tetragonal In6Sr [#125] by r2SCAN => heat of formation -0.30 eV/atom
orthorhombic SnCuAg2 [#44] by MS-PBEl (remark: doubtful: it includes the strain energy of another functional's geometry) => heat of formation 0.03 eV/atom